First-principles data

β-dimolybdenum nitride by PBE+D3 => unit-cell volume 141.6 Å³, number of atoms in the cell 12
La2YIr4Ge3 (P-4m2) by r2SCAN meta-GGA => unit-cell volume (Z = 1) 199.3 Å³
monoclinic Hg4Zn6SeSTe8 (Cm) by r2SCAN meta-GGA => unit-cell volume 1188 Å³, number of formula units Z 2
MnP-type nickel monosilicide (Pnma) by BLYP => unit-cell volume 103.4 Å³, number of atoms in the cell 8
Nb8Ni3Ru (C2/m) by r2SCAN meta-GGA => unit-cell volume (Z = 2) 378.1 Å³, volume per atom 15.75 Å³
NiTaGe (P-62m) by r2SCAN meta-GGA => unit-cell volume (9 atoms) 126.5 Å³
ZnPt<sub>5</sub>Se (P4/mmm) by r2SCAN+rVV10 => unit-cell volume 110.8 Å³, number of atoms in the cell 7, volume per atom 15.83 Å³
PbZn5S6 (P3m1) by DFT (PBEsol) => unit-cell volume 253.1 Å³, number of formula units Z 1
In<sub>4</sub>Ag<sub>3</sub>Ba (P4/mmm) by r2SCAN meta-GGA => unit-cell volume (8 atoms) 206.3 Å³
Pt<sub>3</sub>NiBa<sub>8</sub> (R-3m) by SevenNet-0 (machine-learned potential) => unit-cell volume (hexagonal axes) 1772 Å³, number of formula units Z 3
cubic zirconium tungstate (P2<sub>1</sub>3) by LAK => unit-cell volume 788.9 Å³, number of atoms in the cell 44
BeNi2Si (P4/mmm) by HSE12s => unit-cell volume 38.92 Å³, number of formula units Z 1, volume per atom 9.729 Å³
Mo<sub>2</sub>CuLuO<sub>8</sub> (I-4) by r2SCAN meta-GGA => unit-cell volume 279.8 Å³, number of formula units Z 2
BABF (P6<sub>3</sub>/m) by r2SCAN meta-GGA => unit-cell volume 193.8 Å³, number of atoms in the cell 16
zinc-blende CdSe (F-43m) by WC => unit-cell volume (8 atoms) 227.0 Å³, volume per atom 28.38 Å³
full-Heusler AlCo<sub>2</sub>Mn by optB88-vdW => unit-cell volume 183.0 Å³, number of atoms in the cell 16